Simulation summary

## pyrite-type PbO₂, conduction-band electrons
r2SCAN + SOC results
remark: The undoped crystal's own electrons and holes change the coefficient by 10 μV/K or more up to 10¹⁹ per cm³ at 300 K, up to 10²⁰ at 600 K and up to 10²⁰ at 900 K, and the second set's often at heavier doping and lower temperature too. Those values, of which some even have their sign reversed, hang on the overlap, and on giving electrons and holes the same relaxation time. r2SCAN can close a real gap. HSE06 gives these bands no gap
S at carrier concentration 1e+18 cm⁻³ and T = 900 K: -42 uV/K
S at carrier concentration 1e+19 cm⁻³ and T = 900 K: -43 uV/K
S at carrier concentration 1e+20 cm⁻³ and T = 900 K: -54 uV/K